First-principles data

Q: What does r²SCAN give for the (100) facet of CaPdBN (space group #129) (5.6 Å thick film) (remark: doubtful)?
A: The workfunction is 3.3 eV.

Task: estimate the vdW-DF-cx result for the (100) surface of Ti2Ru (space group I4/mmm) (6.1 Å film).
Answer: workfunction 3.1 eV

Task: estimate the r²SCAN result for the (100) facet of MnS2 (space group #58) (S termination above Mn).
Answer: workfunction 6.4 eV

Task: estimate the r²SCAN result for the (001) surface of HfZrSb (space group Pnma).
Answer: workfunction 3.9 eV

Task: estimate the PBEsol result for the (10-14) facet of rhombohedral Ni3C (spin-unpolarized).
Answer: workfunction 4.8 eV

Q: What does r²SCAN give for the (001) facet of Ti5Si4 (space group #62) (4 Ti termination above Si)?
A: The workfunction is 3.4 eV.

Q: What does r²SCAN give for the (0001) facet of Ti2GeC MAX phase (Ti termination above C)?
A: The workfunction is 4.7 eV.

Task: estimate the r²SCAN result for the (100) surface of RuGa3 (space group P42/mnm) (ending in RuGa2 over RuGa2).
Answer: workfunction 4.4 eV

Q: What does r²SCAN give for the (100) facet of LaYMn4Ge4 (space group #123) (LaMn2Ge2 termination above YMn2Ge2)?
A: The workfunction is 3.8 eV.

Q: What does r²SCAN give for the (112) surface of LaIn2 (space group Imma)?
A: The workfunction is 3.6 eV.

Q: What does r²SCAN give for the (111) surface of Hf2GaGe (space group P21/m)?
A: The workfunction is 4.4 eV.

Q: What does HSE06 give for the (110) facet of CoNi2Te2 (space group #72) (10.3 Å thick film)?
A: The workfunction is 4.5 eV.

Q: What does r²SCAN give for the (111) facet of Ti8ON7 (space group #225) (a half-occupied layer of Ti termination above 4 N)?
A: The workfunction is 3.8 eV.

Task: estimate the r²SCAN result for the (001) facet of LaMg3Ga2 (space group #12).
Answer: workfunction 2.9 eV

Q: What does r²SCAN give for the (110) surface of MnV5O12 (space group C2) (ending in O (out of VO2) over V, half a plane of O and O)?
A: The workfunction is 6.1 eV.

Task: estimate the r²SCAN result for the (11-20) facet of YCo12B6 (space group #166) (YCo2B2 termination above 3 Co).
Answer: workfunction 4.1 eV

Q: What does r²SCAN give for the (10-10) facet of CaCu5-type LaCu5 (LaCu termination above Cu)?
A: The workfunction is 2.8 eV.

Q: What does r²SCAN give for the (20-25) facet of Zr2MnFe3 (space group #166)?
A: The workfunction is 3.6 eV.

Q: What does r²SCAN give for the (0001) facet of GdAuSn (space group #186) (a half-occupied layer of Gd termination above Au)?
A: The workfunction is 2.5 eV.

Task: estimate the r²SCAN result for the (10-10) facet of Ba2Pd6GaAs (space group #166) (7.6 Å thick film).
Answer: workfunction 3.2 eV

Task: estimate the r²SCAN result for the (110) facet of Hf3Zn3N (space group #227) (Hf2Zn3N termination above Zn).
Answer: workfunction 3.7 eV

Task: estimate the r2SCAN+rVV10 result for the (0001) facet of La3TiBi5 (space group #193) (a half-occupied layer of TiBi2 termination above La3Bi3).
Answer: workfunction 3.8 eV

Task: estimate the EV93 result for the (010) surface of Li2NiO3 (space group C2/m) (4.2 Å film).
Answer: workfunction 4.7 eV

Q: What does r²SCAN give for the (101) facet of YPtAl (space group #62) (YPt termination above Y)?
A: The workfunction is 3.1 eV.